We ran SCAN+rVV10 on LiTlS (No. 156) and found that its unit-cell volume is 69.35 Å³ and its number of atoms in the cell is 3.
We ran optB88-vdW on bcc Cs and found that its unit cell volume (2 atoms) is 208.4 Å³.
When GaAl4As5 (R3m) is calculated with PET-OMat-S (machine-learned potential), the unit cell volume (hexagonal axes) is 707.9 Å³ and the number of formula units Z is 3.
When RbPtO₂ (No. 63) is calculated with DFT-r2SCAN, the unit cell volume is 350.2 Å³, the number of atoms in the cell is 16 and the volume per atom is 21.89 Å³.